Computed values

* Sn5O6 in P2_1/c, No. 14: r²SCAN with spin–orbit coupling intrinsic Seebeck coefficient along the direction of highest electrical conductivity at 900 K -921 μV/K, thermopower S at 900 K (undoped, direction of second-highest electrical conductivity) 308 μV/K, Seebeck coefficient S of the undoped material at 900 K along the principal axis of lowest conductivity 531 μV/K
* Zn3PtCa2 in P6_3/mmc, No. 194: r2SCAN optical absorption per unit volume of a small spherical particle in water between 400 and 700 nm 24 μm²/μm³, optical absorption per unit volume of a small spherical particle in water between 700 and 1350 nm 6.3 μm²/μm³